Compound, Symmetry, Functional, V/N [Å^3/atom]
In2GaAlSb4, Pm, PET-OMat-S (machine-learned potential), 33